Simulation summary

orthorhombic ZnSiSbAs in I212121 by r2SCAN+SOC → unit cell volume (16 atoms) 390.1 Å³
triclinic Zn8Be4Sn5Si7N24 in P1 by r²SCAN → unit cell volume 517.9 Å³, number of formula units Z 1
Pb3Sn2S2Se3 in R-3m by SevenNet-0 (machine-learned potential) → unit cell volume (hexagonal axes) 839.1 Å³, number of atoms in the cell 30
Cs2Li3I5 in C2/m by PBEsol → unit cell volume 745.8 Å³, number of formula units Z 2, volume per atom 37.29 Å³
cubic NiAsSe in P213 by SevenNet-l3i5 (machine-learned potential) → unit cell volume (12 atoms) 202.1 Å³
tetragonal LiBiO2 in P4mm by r2SCAN+rVV10 → unit cell volume 56.08 Å³, number of formula units Z 1, volume per atom 14.02 Å³
CsHgTeF in Cmc21 by r2SCAN+rVV10 → unit cell volume 512.6 Å³, number of atoms in the cell 16
cubic RbHgBr3 in Pm-3m by PBEsol → unit cell volume 168.3 Å³, number of atoms in the cell 5, volume per atom 33.66 Å³
rhombohedral SrCaF4 in R-3m by PBEsol → unit cell volume (hexagonal axes) 262.5 Å³, number of atoms in the cell 18, volume per atom 14.58 Å³
trigonal RuCo2Si6 in P-3m1 by PBEsol → unit cell volume (Z = 1) 118.9 Å³
orthorhombic Ti2Br5F in Amm2 by rVV10 → unit cell volume (16 atoms) 432.8 Å³
Ti3ZrO8 in Pm by PET-OMAD-S (machine-learned potential) → unit cell volume 210.1 Å³, number of atoms in the cell 12, volume per atom 17.51 Å³
tetragonal AgSn3 in I4/mmm by r²SCAN → unit cell volume (Z = 2) 197.9 Å³
tetragonal HfZrRu2Sb2 in P-4m2 by r2SCAN+SOC → unit cell volume 124.9 Å³, number of atoms in the cell 6
tetragonal SiSeS in P-4m2 by r2SCAN+D3(BJ) → unit cell volume 135.2 Å³, number of formula units Z 2
chalcopyrite CdGeAs2 in I-42d by PET-MAD-S 1.6+D3(BJ) (machine-learned potential) → unit cell volume 397.7 Å³, number of formula units Z 4
Cd2Zn3Se5 in R3m by PBEsol → unit cell volume (hexagonal axes) 737.3 Å³, number of formula units Z 3
monoclinic La4Al3Ga in C2/m by PET-OMAD-S (machine-learned potential) → unit cell volume 399.7 Å³, number of atoms in the cell 16
K2Ca2BiAs in P4mm by r²SCAN → unit cell volume 222.0 Å³, number of formula units Z 1, volume per atom 37.00 Å³
orthorhombic HfCoAl in Amm2 by PBE → unit cell volume 364.6 Å³, number of atoms in the cell 24
CoPtNi2Si4 in Pm by PBE → unit cell volume (Z = 1) 103.2 Å³, volume per atom 12.91 Å³
Ni2AsBr in P-4m2 by PBEsol → unit cell volume 71.28 Å³, number of atoms in the cell 4
tetragonal Rb2SiH5F in I4mm by r²SCAN → unit cell volume (18 atoms) 273.7 Å³
trigonal KAlPH in P3m1 by r2SCAN+rVV10 → unit cell volume (Z = 1) 79.44 Å³
orthorhombic ScNiAl2 in Cmcm by PBEsol → unit cell volume (16 atoms) 249.1 Å³
Pb2MgSnSe4 in P2/m by SG4 → unit cell volume 205.4 Å³, number of atoms in the cell 8
monoclinic AlIn2Ga3P6 in Cm by GFN1-xTB (tight binding) → unit cell volume 577.1 Å³, number of atoms in the cell 24, volume per atom 24.05 Å³
Hf2TiSe6 in C2/m by r2SCAN+rVV10 → unit cell volume (Z = 2) 436.4 Å³, volume per atom 24.25 Å³
tetragonal CrV2ZnN in P4/mmm by r²SCAN (remark: doubtful) → unit cell volume (5 atoms) 61.31 Å³
trigonal Ge7Si2C3 in P3m1 by r²SCAN → unit cell volume (12 atoms) 197.2 Å³
EuHgPb in P63mc by PBEsol → unit cell volume (6 atoms) 166.8 Å³
tetragonal LiBaGa3N4 in P42/m by r2SCAN+rVV10 → unit cell volume (36 atoms) 457.2 Å³